Formula	Symmetry	Theory	Result
Ca3MgCo2Ni6	Pm	r²SCAN	energy relative to the most stable decomposition products 42 meV/atom; DOS at EF 0.57 per eV per atom
La2CuTiO6	P2_1/c	r²SCAN	energy relative to the most stable decomposition products 16 meV/atom
SrCaMnAlO5	Cm	r2SCAN+U+rVV10	energy relative to the most stable decomposition products 19 meV/atom
Mn2Ge	P6_3/mmc	r²SCAN	energy relative to the most stable decomposition products 29 meV/atom; DOS at EF 0.41 per eV per atom